DFT results

Crystal; Symmetry; Theory; Result
HfSeS; #11; r2SCAN+rVV10; "C11 137 GPa; C12 26.4 GPa; C13 8.6 GPa; C22 138 GPa; C23 7.5 GPa; C33 34.0 GPa"
PdCu4; #84; DFT-r2SCAN; C16 -24.1 GPa
Ca2InMoO6; #12; r2SCAN+U; "C11 242 GPa; C12 96.3 GPa; C13 123 GPa; C22 261 GPa; C23 115 GPa; C33 274 GPa"
Ag2W2O7; #2; DFT-r2SCAN; "C11 165 GPa; C12 39.6 GPa; C13 62.6 GPa; C22 75.0 GPa; C23 60.4 GPa; C33 115 GPa"